{"compound": "ordered Si0.5Sn0.5", "space_group": "P3m1, no. 156", "method": "MACE-MPA-0 (machine-learned potential)", "volume of the unit cell [Å³]": 164.0, "number of atoms in the cell": 6, "volume per atom [Å³]": 27.34}
{"compound": "Cs1 Cu1 Se4", "space_group": "P21, no. 4", "method": "r²SCAN", "volume of the unit cell [Å³]": 375.4, "number of atoms in the cell": 12, "volume per atom [Å³]": 31.28}
{"compound": "CoFe7", "space_group": "Fm-3m", "method": "HISS", "volume of the unit cell (Z = 4) [Å³]": 414.7}
{"compound": "Ta2W2SSe7", "space_group": "Pm", "method": "r2SCAN+D3(BJ)", "volume of the unit cell (12 atoms) [Å³]": 252.5, "volume per atom [Å³]": 21.04}
{"compound": "O6 Sc1 Te1 Y1", "space_group": "P-31c, no. 163", "method": "r²SCAN", "volume of the unit cell (18 atoms) [Å³]": 232.2}
{"compound": "Be1 Ca2 Pd1 Pt2", "space_group": "C2/m, no. 12", "method": "r²SCAN", "volume of the unit cell (12 atoms) [Å³]": 207.4}
{"compound": "Ba2 Cu1 In1 S4", "space_group": "P-4m2, no. 115", "method": "r²SCAN", "volume of the unit cell (8 atoms) [Å³]": 243.3}
{"compound": "As4 Ga2 In4 N1 P1", "space_group": "C222, no. 21", "method": "PBE", "volume of the unit cell (24 atoms) [Å³]": 586.7, "volume per atom [Å³]": 24.44}
{"compound": "Cd6 S1 Se5", "space_group": "P31m, no. 157", "method": "PBEsol", "volume of the unit cell [Å³]": 330.3, "number of atoms in the cell": 12, "volume per atom [Å³]": 27.53}
{"compound": "Hf1 O8 Zr3", "space_group": "Immm, no. 71", "method": "PBE", "volume of the unit cell [Å³]": 312.3, "number of formula units Z": 2}
{"compound": "Ir1 Mn1 Rh1", "space_group": "P4/mmm, no. 123", "method": "r²SCAN", "volume of the unit cell (Z = 4) [Å³]": 163.7}
{"compound": "Hf1 O6 Sr2 Zr1", "space_group": "P4/mmm, no. 123", "method": "PBEsol", "volume of the unit cell [Å³]": 139.3, "number of formula units Z": 1}
{"compound": "SiGe", "space_group": "Pmma", "method": "LAK", "volume of the unit cell [Å³]": 88.54, "number of formula units Z": 2}
{"compound": "In1 Nb1 O8 P2", "space_group": "C2/m, no. 12", "method": "r²SCAN", "volume of the unit cell (24 atoms) [Å³]": 374.9}
{"compound": "ordered Ba0.5Sr0.5HfO3", "space_group": "P4/mmm, no. 123", "method": "r²SCAN", "volume of the unit cell [Å³]": 142.7, "number of atoms in the cell": 10}
{"compound": "Ca2 Mn1 O16 Re3", "space_group": "Cm, no. 8", "method": "r2SCAN+rVV10", "volume of the unit cell [Å³]": 666.9, "number of formula units Z": 2}
{"compound": "Au1 Ru1", "space_group": "Fddd, no. 70", "method": "PBEsol", "volume of the unit cell (Z = 8) [Å³]": 239.9}
{"compound": "Al2 Ba1 Mg1", "space_group": "C2/m, no. 12", "method": "PET-OMAD-S (machine-learned potential)", "volume of the unit cell [Å³]": 228.6, "number of atoms in the cell": 8}
{"compound": "Cu1 Nb7", "space_group": "I4/mmm, no. 139", "method": "PET-OMat-S (machine-learned potential)", "volume of the unit cell [Å³]": 282.7, "number of formula units Z": 2, "volume per atom [Å³]": 17.67}
{"compound": "Mo1 Se8 V3", "space_group": "C2/m, no. 12", "method": "r²SCAN", "volume of the unit cell [Å³]": 479.5, "number of atoms in the cell": 24}
{"compound": "Ni1 Ti2 Zn5", "space_group": "I4/mmm, no. 139", "method": "MACE-MPA-0 (machine-learned potential)", "volume of the unit cell [Å³]": 230.1, "number of atoms in the cell": 16}
{"compound": "InAl2Sb3", "space_group": "Imm2", "method": "PET-OMAD-S (machine-learned potential)", "volume of the unit cell (Z = 2) [Å³]": 369.4}
{"compound": "A15 Mo3Si", "space_group": "Pm-3n", "method": "r2SCAN+SOC", "volume of the unit cell (8 atoms) [Å³]": 116.6, "volume per atom [Å³]": 14.57}
{"compound": "Nb3 Re1 Se8", "space_group": "Cm, no. 8", "method": "rev-vdW-DF2", "volume of the unit cell [Å³]": 510.2, "number of atoms in the cell": 24}